{"formula": "Na3CeCl7", "sg": "Cm", "xc": "HSE", "theoretical band gap Eg [eV]": 2.19}
{"formula": "M-terbium orthotantalate", "case": "Ta_i", "xc": "r²SCAN with HSE06 band edges", "remark": "further charges may be stable; 4f levels left out", "(+1/0) level relative to the valence band maximum [eV]": 4.39, "(+1/0) level's depth below the conduction band minimum [eV]": 1.32, "(0/-1) level relative to the valence band maximum [eV]": 4.71, "(0/-1) level's depth below the conduction band minimum [eV]": 1.00}
{"formula": "UKRbBr6", "sg": "P-31c, trigonal", "xc": "r²SCAN+U", "Rb-site Vzz [×10²¹ V/m²]": 0.93, "rubidium electric field gradient (EFG) asymmetry parameter": 0.00, "absolute value of eQV_zz/h at the rubidium nucleus [MHz]": 2.99, "highest nuclear quadrupole resonance frequency of rubidium [MHz]": 1.50, "K-site Vzz [×10²¹ V/m²]": 0.66, "potassium electric field gradient (EFG) asymmetry parameter": 0.00}
{"formula": "a-Al0.6Sc0.4O0.91N0.39/1L-WSe2 interface", "xc": "dielectric-dependent PBE0", "remark": "a learned potential made the glass; this method failed its lab check", "theoretical Eg,ins [eV]": 4.842}